Formula, Symmetry, Theory, Bulk modulus [GPa]
half-Heusler DyPdBi, -, DFT-r2SCAN, 88.1
Cs1 Dy1 Ge1 I6, No. 149, r2SCAN+rVV10, 8.6
Hf1 O5 Si1 Sr1, No. 15, DFT-r2SCAN, 119
C₆H₇K₂NO₉S, No. 2, r2SCAN+rVV10, 21.2